DFT results

Q: What does r²SCAN give for tetragonal MnFe₆CoRhPt (space group P4mm, No. 99)?
A: The elastic shear modulus is 85 GPa and the E is 223 GPa.

Q: What does r²SCAN give for HfZrSbAs (space group P63mc)?
A: The elastic shear modulus is 64.3 GPa, the E is 163 GPa, the negative ratio of transverse to axial strain is 0.27, the ρ is 8.79 g/cm3, the bulk modulus B is 117 GPa and the universal elastic anisotropy (AU) is 1.1.

Task: estimate the r²SCAN result for monoclinic BaNi₂Sb₂ (barium nickel antimonide) (space group C2/m, No. 12).
Answer: elastic shear modulus 25.3 GPa, E 65.6 GPa, negative ratio of transverse to axial strain 0.30, ρ 7.13 g/cm3, bulk modulus B 47.9 GPa and universal elastic anisotropy (AU) 1.9

Q: What does r²SCAN give for orthorhombic Sr₂YMnS₅ (strontium yttrium manganese sulfide) (space group Cmc2₁, No. 36)?
A: The elastic shear modulus is 22.9 GPa, the E is 59.2 GPa, the negative ratio of transverse to axial strain is 0.30, the ρ is 3.70 g/cm3, the bulk modulus B is 47.0 GPa and the universal elastic anisotropy (AU) is 0.91.

Task: estimate the r²SCAN result for monoclinic Zr-Co-Ru compound Zr₈Co₂Ru (space group C2/m, No. 12).
Answer: elastic shear modulus 37.4 GPa, E 101 GPa, negative ratio of transverse to axial strain 0.36, ρ 7.25 g/cm3, bulk modulus B 117 GPa and universal elastic anisotropy (AU) 0.40

Q: What does r²SCAN give for hexagonal CuSc₄N₃ (copper scandium nitride) (space group P6₃/mmc, No. 194)?
A: The elastic shear modulus is 91.3 GPa, the E is 227 GPa, the negative ratio of transverse to axial strain is 0.24, the ρ is 4.52 g/cm3, the bulk modulus B is 147 GPa and the universal elastic anisotropy (AU) is 0.26.

Task: estimate the r²SCAN result for rhombohedral SrZnCr₂O₈ (strontium zinc chromium oxide) (space group R-3, No. 148).
Answer: elastic shear modulus 32.3 GPa, E 82.7 GPa, negative ratio of transverse to axial strain 0.28, ρ 4.28 g/cm3, bulk modulus B 61.2 GPa and universal elastic anisotropy (AU) 0.47

Task: estimate the r²SCAN+rVV10 result for tetragonal MgGa₂Te₄ (magnesium gallium telluride) (space group I-4, No. 82).
Answer: elastic shear modulus 17.3 GPa, E 43.9 GPa, negative ratio of transverse to axial strain 0.27, ρ 5.01 g/cm3, bulk modulus B 31.8 GPa and universal elastic anisotropy (AU) 1.1

Q: What does r²SCAN+rVV10 give for monoclinic Rb₃(SH)₂(SeH) (space group P2₁/c, No. 14)?
A: The elastic shear modulus is 6 GPa and the E is 15 GPa.

Q: What does GGA-PBEsol give for orthorhombic Y₄MgS₂ (yttrium magnesium sulfide) (space group Cmcm, No. 63)?
A: The elastic shear modulus is 31 GPa and the E is 80 GPa.

Task: estimate the r²SCAN+rVV10 result for KAsTeO6 (space group P312).
Answer: elastic shear modulus 37 GPa and E 94 GPa

Task: estimate the r²SCAN+U result for triclinic NiVF₆ (nickel vanadium fluoride) (space group P-1, No. 2).
Answer: elastic shear modulus 35.2 GPa, E 76.9 GPa, negative ratio of transverse to axial strain 0.09, ρ 3.87 g/cm3, bulk modulus B 26.7 GPa and universal elastic anisotropy (AU) 2.8

Task: estimate the r²SCAN result for orthorhombic Sr₅Pd₄S (strontium palladium sulfide) (space group Immm, No. 71).
Answer: elastic shear modulus 23 GPa and E 59 GPa

Q: What does r²SCAN+U give for inverse spinel NiFe2O4 (space group Imma)?
A: The elastic shear modulus is 76 GPa and the E is 202 GPa.
As measured, NiFe2O4 (Fd-3m) has a shear modulus of 73.4 GPa (polycrystal, 298 K) and a Young's modulus of 180 GPa.

Q: What does r²SCAN give for monoclinic Ca-Ni-Sn compound Ca₂NiSn₂ (space group C2/m, No. 12)?
A: The elastic shear modulus is 31.3 GPa, the E is 79.2 GPa, the negative ratio of transverse to axial strain is 0.26, the ρ is 5.08 g/cm3, the bulk modulus B is 55.9 GPa and the universal elastic anisotropy (AU) is 0.16.

Task: estimate the r²SCAN result for tetragonal iron digermanide (FeGe₂) (space group I4/mcm, No. 140).
Answer: elastic shear modulus 88 GPa and E 212 GPa

Q: What does r²SCAN give for rhombohedral Sc₈O₃N₅ (space group R-3m, No. 166)?
A: The elastic shear modulus is 153 GPa, the E is 367 GPa, the negative ratio of transverse to axial strain is 0.20, the ρ is 4.43 g/cm3, the bulk modulus B is 205 GPa and the universal elastic anisotropy (AU) is 0.00.

Task: estimate the r²SCAN+rVV10 result for monoclinic Cd₂ZrF₈·6H₂O (space group C2/c, No. 15).
Answer: elastic shear modulus 17.5 GPa, E 47.2 GPa, negative ratio of transverse to axial strain 0.34, ρ 3.52 g/cm3, bulk modulus B 50.2 GPa and universal elastic anisotropy (AU) 0.26
Measurements on it find a density of 3.3 g/cm³.

Task: estimate the r²SCAN result for tetragonal Co-Pd compound Co₃Pd₅ (space group P4/mmm, No. 123).
Answer: elastic shear modulus 64.8 GPa, E 174 GPa, negative ratio of transverse to axial strain 0.34, ρ 10.8 g/cm3, bulk modulus B 181 GPa and universal elastic anisotropy (AU) 2.2

Q: What does r²SCAN give for MgZn2-type PrOs₂?
A: The elastic shear modulus is 34.7 GPa, the E is 98.6 GPa, the negative ratio of transverse to axial strain is 0.42, the ρ is 15.2 g/cm3, the bulk modulus B is 203 GPa and the universal elastic anisotropy (AU) is 0.96.

Task: estimate the r²SCAN result for orthorhombic Sc-Zn-Sn compound Sc₃Zn₂Sn (space group Cmmm, No. 65).
Answer: elastic shear modulus 34.5 GPa, E 90.2 GPa, negative ratio of transverse to axial strain 0.31, ρ 5.37 g/cm3, bulk modulus B 78.4 GPa and universal elastic anisotropy (AU) 5.0

Task: estimate the r²SCAN result for orthorhombic CaMg₂MoN₄ (calcium magnesium molybdenum nitride) (space group Pmn2₁, No. 31).
Answer: elastic shear modulus 48.5 GPa, E 128 GPa, negative ratio of transverse to axial strain 0.31, ρ 3.58 g/cm3, bulk modulus B 111 GPa and universal elastic anisotropy (AU) 0.57

Q: What does r²SCAN give for Ca2Ir2Sn (space group Immm)?
A: The elastic shear modulus is 41.5 GPa, the E is 109 GPa, the negative ratio of transverse to axial strain is 0.31, the ρ is 8.74 g/cm3, the bulk modulus B is 89.2 GPa and the universal elastic anisotropy (AU) is 1.0.

Q: What does r²SCAN give for tetragonal Cr-Ni-Cu compound CrNi₅Cu₂ (space group I4/mmm, No. 139)?
A: The elastic shear modulus is 91.2 GPa, the E is 236 GPa, the negative ratio of transverse to axial strain is 0.30, the ρ is 8.96 g/cm3, the bulk modulus B is 194 GPa and the universal elastic anisotropy (AU) is 1.0.